First-principles data

r2SCAN+rVV10 run on tantalum nitride (10-11) [P-62m] on a tetragonal Si3Ge(112) [diamond structure (110)] substrate finished: shortest distance across = 1.77 Å, interface dipole = -0.68 eV
r2SCAN+rVV10 run on R32 Ni3S2(01-12) on Pnma P2O5(100) finished: shortest distance across = 2.17 Å, interface dipole = 0.986 eV
r2SCAN+rVV10 run on hexagonal palladium silicide (0001) on a hexagonal tungsten disulfide (0001) substrate finished: shortest distance across = 2.42 Å, interface dipole = 0.18 eV
r2SCAN+rVV10 run on orthorhombic V2B3(111) on a rhombohedral bismuth telluride (0001) substrate finished: shortest distance across = 2.28 Å
r2SCAN+rVV10 run on Fd-3m ZnAl2O4(100) on Fd-3m ZnGa2O4(100), fit 2 finished: shortest distance across = 1.89 Å
r2SCAN+rVV10 run on P63/mmc Sr(0001) on I4/mmm Bi2O2Se(103) finished: shortest distance across = 2.32 Å
r2SCAN+rVV10 run on trigonal CaMg2As2(0001) on a rhombohedral lanthanum aluminate (01-12) substrate finished: shortest distance across = 1.91 Å
r2SCAN+rVV10 run on monoclinic Bi2Se3O10(11-1) on a titanium dioxide (100) [P42/mnm] substrate finished: shortest distance across = 2.02 Å
r2SCAN+rVV10 run on cubic yttrium nitride (100) on an orthorhombic Sr3GeO(010) substrate, coincidence cell 3 finished: shortest distance across = 2.18 Å, interface dipole = 0.611 eV
r2SCAN+rVV10 run on cubic gallium phosphide (100) on a tetragonal AlInAs2(001) [zincblende (100)] substrate finished: shortest distance across = 2.36 Å
r2SCAN+rVV10 run on orthorhombic titanium digermanide (010) on a hexagonal AuSn(0001) substrate finished: shortest distance across = 2.59 Å
r2SCAN+rVV10 run on fluorite-type nickel disilicide (111) on a cubic silicon(111) substrate finished: shortest distance across = 2.34 Å
r2SCAN+rVV10 run on δ-Ni2Si(100) on a β-Lu2Si2O7(110) substrate finished: shortest distance across = 1.93 Å, interface dipole = 0.72 eV
r2SCAN+rVV10 run on C15 MgCu2(111) on a hexagonal perovskite Ba5Ta4O15(0001) substrate finished: shortest distance across = 2.01 Å, interface dipole = 1.77 eV
r2SCAN+rVV10 run on cubic Pd3Sn(100) on a tetragonal CZTSe(100) substrate finished: shortest distance across = 2.44 Å, interface dipole = 0.18 eV
r2SCAN+rVV10 run on Ia-3 Sc2O3(110) on Fd-3m C(110) finished: shortest distance across = 1.44 Å
r2SCAN+rVV10 run on defect chalcopyrite zinc indium selenide (100) on a cubic zinc aluminate (100) substrate finished: shortest distance across = 1.99 Å
r2SCAN+rVV10 run on Pm-3m NbO(110) on I4/mmm Bi2O2Se(103) finished: shortest distance across = 1.98 Å, interface dipole = -1.02 eV
r2SCAN+rVV10 run on AlB2-type ThNi2(10-10) on a tetragonal tin dioxide (100) substrate finished: shortest distance across = 1.82 Å, interface dipole = -1.59 eV
r2SCAN+rVV10 run on AlB2-type yttrium disilicide (10-10) on a tetragonal CZTSe(100) substrate finished: shortest distance across = 2.24 Å, interface dipole = -0.13 eV
r2SCAN+rVV10 run on fcc aluminum(111) on an antifluorite potassium sulfide (110) substrate, coincidence cell 3 finished: shortest distance across = 2.36 Å, interface dipole = 2.34 eV
r2SCAN+rVV10 run on P63mc MoN(10-10) on P63/mmc CuAlO2(10-10) finished: shortest distance across = 2.02 Å
r2SCAN+rVV10 run on cubic Sc3InN(111) on a rhombohedral RbDyO2(0001) substrate, coincidence cell 2 finished: shortest distance across = 3.18 Å, interface dipole = 3.30 eV
r2SCAN+rVV10 run on P63/mmc Zr(0001) on Pnma LaRhO3(110) finished: shortest distance across = 2.05 Å, interface dipole = 1.49 eV
r2SCAN+rVV10 run on tetragonal Nb3B2(111) on a tetragonal niobium arsenide (001) substrate finished: shortest distance across = 2.08 Å
r2SCAN+rVV10 run on P6222 NbSi2(10-10) on R-3m CdCl2(0001) finished: shortest distance across = 2.59 Å, interface dipole = -0.56 eV
r2SCAN+rVV10 run on tetragonal tantalum dioxide (110) on a hexagonal cadmium sulfide (11-20) substrate, coincidence cell 2 finished: shortest distance across = 2.27 Å, interface dipole = -0.573 eV
r2SCAN+rVV10 run on Cmcm ZrSi2(010) on Pm-3m BaSnO3(100) finished: shortest distance across = 2.10 Å, interface dipole = -0.24 eV
r2SCAN+rVV10 run on C49 zirconium disilicide (010) on a rhombohedral magnesium cyanamide (01-12) substrate finished: shortest distance across = 2.28 Å, interface dipole = 1.08 eV
r2SCAN+rVV10 run on tetragonal lanthanum oxytelluride (102) on a cubic copper niobium selenide (100) substrate finished: shortest distance across = 2.52 Å
r2SCAN+rVV10 run on fcc silver(110) on an orthorhombic molybdenum trioxide (100) substrate finished: shortest distance across = 2.17 Å, interface dipole = -2.42 eV
r2SCAN+rVV10 run on fcc gold(111) on a rhombohedral lithium niobate (11-20) substrate finished: shortest distance across = 2.40 Å, interface dipole = -0.0837 eV